DFT (r2SCAN) gives Li migration by the interstitial mechanism in C (diamond-cubic, charge +1) an E_mig for diffusion in three dimensions of 1.90 eV.

DFT (r2SCAN) predicts that migration of the vanadium interstitial in bixbyite Sc₂O₃ (charge state +2, unpaired electrons: 3) has a barrier to long-range migration in three dimensions of 2.33 eV.

DFT (r2SCAN) gives In-vacancy-assisted migration of In-site Si in bixbyite In₂O₃ (charge state -2) (remark: this method missed its lab check) an E_mig for diffusion in three dimensions of 2.04 eV.

CCSD(T) embedded in RPA+ predicts that N migration by the interstitial mechanism in GaSb (zinc-blende, charge 0, unpaired electrons: 1) (remark: The search reached its limit of time before it had tried every likely hop, so a lower path is likelier than usual; The final single points moved r2SCAN's barrier by +0.23 eV, so it depends on the k-points, or on which electronic state a run finds; The program warned of lost_moment; The region's orbitals weren't clearly set apart from the rest in both structures, so the two regions may not be alike; The program warned of embedding_orbital_count_uncertain and lost_moment) has an E_mig for diffusion in three dimensions of 0.68 eV.

RPA+ on HSE06's orbitals gives H migration by the interstitial mechanism in ZrSiO4 (zircon-type, charge +1) (remark: this method missed its lab check) a [0 0 1] migration barrier of 0.46 eV.

hybrid DFT (HSE06) gives migration of the N interstitial in 3C-SiC (charge state +1, unpaired electrons: 2) (remark: If the spin changes on the way, to 0 unpaired electrons, the barrier in r2SCAN could be as low as 1.42 eV; If the spin changes on the way, to 0 unpaired electrons, the barrier in HSE06 could be as low as 1.19 eV) a barrier to long-range migration in three dimensions of 2.71 eV.

RPA+ on r2SCAN's orbitals predicts that migration of the C interstitial in ordered zinc-blende In₀.₅Ga₀.₅As (charge state +2) has a migration barrier in the (0 0 1) plane of 0.90 eV.

hybrid DFT (HSE06) gives H migration by the interstitial mechanism in CdTe [F-43m] (zinc-blende, charge +1) a barrier to long-range migration in three dimensions of 0.63 eV.

RPA+ on r2SCAN's orbitals predicts that migration of the C interstitial in Si (charge state 0) has an E_mig for diffusion in three dimensions of 0.67 eV.

hybrid DFT (HSE06) gives migration of the F interstitial in zinc-blende BAs (charge state -1) (remark: this method missed its lab check) an E_mig for diffusion in three dimensions of 0.89 eV.

hybrid DFT (HSE06) gives O migration by the interstitial mechanism in GaP [F-43m] (zinc-blende, charge 0) a barrier to long-range migration in three dimensions of 2.51 eV.

RPA+ on HSE06's orbitals gives migration of the Ca interstitial in zinc-blende BN (charge state +2) (remark: In r2SCAN a form with the displaced host atom further from the guest, or the host further rearranged, lies up to 0.3 eV below the lowest compact form; this method missed its lab check) an E_mig for diffusion in three dimensions of 2.09 eV.

hybrid DFT (HSE06) predicts that B migration by the interstitial mechanism in SnO2 (rutile, charge +3) (remark: this method missed its lab check) has a [0 0 1] migration barrier of 1.02 eV.